crystal & symmetry & theory & total spin moment [μB/formula unit] \\
\hline
LiCuS & Fddd & r2SCAN & 0.00 \\